With MACE-MPA-0+D3(BJ) (machine-learned potential), we obtain for carbon dioxide (Pbcn) a total energy with respect to the P42/mnm structure of 2.53 meV per atom.